Q: What does r2SCAN meta-GGA give for orthorhombic ordered IrGa0.5Al1.5 (No. 26)?
A: The mean imaginary part of the interband dielectric function from 800 to 2500 nm is 11.

Q: What does r2SCAN meta-GGA give for orthorhombic ScBeB4 (No. 55)?
A: The mean imaginary part of the interband dielectric function from 800 to 2500 nm is 25.

Task: estimate the r2SCAN meta-GGA result for HoNiAl (P-62m).
Answer: mean imaginary part of the interband dielectric function from 800 to 2500 nm 31

Task: estimate the r2SCAN+rVV10 result for tetragonal Sc4SnTe3 (No. 139).
Answer: mean imaginary part of the interband dielectric function from 800 to 2500 nm 8.5

Task: estimate the r2SCAN+rVV10 result for tetragonal La2CoInBi (No. 123).
Answer: mean imaginary part of the interband dielectric function from 800 to 2500 nm 20

Task: estimate the r2SCAN+rVV10 result for monoclinic La6Si2AsI3 (No. 12).
Answer: mean imaginary part of the interband dielectric function from 800 to 2500 nm 8.0

Q: What does r2SCAN meta-GGA give for SrLaAu10 (Pmmm)?
A: The mean imaginary part of the interband dielectric function from 800 to 2500 nm is 29.

Q: What does r2SCAN meta-GGA give for orthorhombic ScPdPt (No. 63)?
A: The mean imaginary part of the interband dielectric function from 800 to 2500 nm is 33.

Q: What does r2SCAN meta-GGA give for TaIrZn (P-62m)?
A: The mean imaginary part of the interband dielectric function from 800 to 2500 nm is 23.

Q: What does r2SCAN meta-GGA give for orthorhombic Zr6C4P (No. 63)?
A: The mean imaginary part of the interband dielectric function from 800 to 2500 nm is 29.

Q: What does r2SCAN meta-GGA give for orthorhombic Au10Al2Bi (No. 69)?
A: The mean imaginary part of the interband dielectric function from 800 to 2500 nm is 58.

Task: estimate the r2SCAN meta-GGA result for NiCuAu (Cmcm).
Answer: mean imaginary part of the interband dielectric function from 800 to 2500 nm 34

Q: What does r2SCAN meta-GGA give for monoclinic Cu2Ag3 (No. 12)?
A: The mean imaginary part of the interband dielectric function from 800 to 2500 nm is 6.4.

Q: What does r2SCAN meta-GGA give for hexagonal Sc3Ru2PdGa3 (No. 189)?
A: The mean imaginary part of the interband dielectric function from 800 to 2500 nm is 47.

Q: What does r2SCAN meta-GGA give for orthorhombic Ta5VW6 (No. 71)?
A: The mean imaginary part of the interband dielectric function from 800 to 2500 nm is 22.

Task: estimate the r2SCAN meta-GGA result for Pd6Ge2P (P-62m).
Answer: mean imaginary part of the interband dielectric function from 800 to 2500 nm 26

Q: What does r2SCAN meta-GGA give for LaCo2Al10 (Cmcm)?
A: The mean imaginary part of the interband dielectric function from 800 to 2500 nm is 49.

Task: estimate the r2SCAN meta-GGA result for Ba2MgAl7 (P-4m2).
Answer: mean imaginary part of the interband dielectric function from 800 to 2500 nm 29

Task: estimate the r2SCAN meta-GGA result for tetragonal HfPd6Au (No. 123).
Answer: mean imaginary part of the interband dielectric function from 800 to 2500 nm 35

Q: What does r2SCAN meta-GGA give for monoclinic La2RhSi (No. 11)?
A: The mean imaginary part of the interband dielectric function from 800 to 2500 nm is 28.

Q: What does r2SCAN meta-GGA give for La2Co2Si (C2/c)?
A: The mean imaginary part of the interband dielectric function from 800 to 2500 nm is 43.

Q: What does r2SCAN meta-GGA give for tetragonal Sc5SiS4 (No. 87)?
A: The mean imaginary part of the interband dielectric function from 800 to 2500 nm is 5.2.

Task: estimate the r2SCAN meta-GGA result for Sr2Ga3Al5 (Ibam).
Answer: mean imaginary part of the interband dielectric function from 800 to 2500 nm 26

Q: What does r2SCAN meta-GGA give for LaNiRuB2 (I-4m2)?
A: The mean imaginary part of the interband dielectric function from 800 to 2500 nm is 24.